- triclinic Ba$_7$CuFe$_8$As$_{16}$O$_{44}$ in #1: r2SCAN+U unit cell volume 1214 Å³, number of atoms in the cell 76